First-principles data

At the DFT (r2SCAN) level, Li4YCuSn2 (R3m, rhombohedral) shows a unit cell volume (hexagonal axes, 24 atoms) of 428.4 Å³. At the DFT (PBEsol) level, K2SCl6 (C2/m) shows a unit cell volume (18 atoms) of 450.1 Å³ and a volume per atom of 25.01 Å³.